Computed values

crystal; symmetry; method; result
Se1 Si2; Cmcm, #63; r²SCANh; unit-cell volume (12 atoms) 282.7 Å³
barium manganate(V); R-3m, #166; r²SCAN+U; "unit-cell volume (hexagonal axes) 607.2 Å³; number of formula units Z 3"